{"formula": "Ta4Sb2AsP", "sg": "P-3m1", "xc": "PBEsol", "lowest optical phonon frequency at Γ (imaginary shown as negative) [1/cm]": 69.92}